Computed values

[r2SCAN] Cu2 Ir3 Pt19 Si12 in P-42m, tetragonal: unit-cell volume (Z = 1) = 546.1 Å³
[PET-OMat-S (machine-learned potential)] PdMn in P4/mmm (remark: doubtful: it relaxed to a cell whose proportions differ from the given one's by over 8%): cell volume V (2 atoms) = 30.36 Å³, volume per atom = 15.18 Å³
[PET-MAD-S 1.6 (machine-learned potential)] In1 Mg2 N1 in P63/mmc, hexagonal: cell volume V (8 atoms) = 133.2 Å³
[PBEsol] LHO in C2/m, monoclinic: unit cell volume (22 atoms) = 390.7 Å³
[BEEF-vdW] Hg2SnGeAs2P2 in C2: unit cell volume (16 atoms) = 431.4 Å³
[CHGNet 0.3.0 (machine-learned potential)] Ba3 Mn1 O6 Sb2 in P-3m1, trigonal: volume of the conventional unit cell (12 atoms) = 230.6 Å³, volume per atom = 19.21 Å³
[r2SCAN] Ba2 Ca1 Eu1 Mg2 in I4/mmm, tetragonal (remark: not the ground state): unit cell volume = 1029 Å³, number of formula units Z = 4
[r2SCAN] Ag2 Ca1 O4 Sn1 in P2/m, monoclinic: unit cell volume = 110.1 Å³, number of formula units Z = 1, volume per atom = 13.76 Å³